Computed values

- LiMgPdAl intermetallic in P4/nmm, No. 129: r2SCAN electrical resistivity at 300 K 7 micro-ohm cm
- CsPd3HgS2 in R-3m: r2SCAN, from the Fermi surface ⟨ω_p⟩ 3.65 eV
- hcp Zn in P63/mmc: PBEsol DOS within ~0.2 eV of E_F 0.193 states/eV per atom, mean Fermi speed 14.62 10⁵ m/s, intraband plasma frequency ω_p (isotropic average) 9.211 eV, bare in-plane plasma frequency ω_p,ab 8.626 eV, c-axis unscreened plasma energy 10.28 eV, orientationally averaged ρλ figure of merit 9.255 10⁻¹⁶ Ω m²; vs measured: plasma energy = 10 eV
- boron-doped diamond (C) with [B] = 10^17.4 cm⁻³ grown at 975 °C: r2SCAN (remark: in holes, at the solubility limit) log10 of the maximum achievable doping in cm⁻³ 17.76